{"compound": "LaOBr(001)/Ir(100) stack", "method": "r2SCAN+rVV10", "remark": "an idealized interface; this method failed its lab check", "inverse interfacial capacitance density including ionic relaxation [m²/F]": -0.5, "ΔEOT (relaxed ions) [Å]": -0.2}
{"compound": "epitaxial Ba0.75Sr0.25O on Si(001), with 6 added O atoms", "method": "r2SCAN+rVV10", "remark": "it rests on a soft mode; an idealized interface; not checked against measurements", "inverse interfacial capacitance density including ionic relaxation [m²/F]": 11.1, "ΔEOT (relaxed ions) [Å]": 3.8}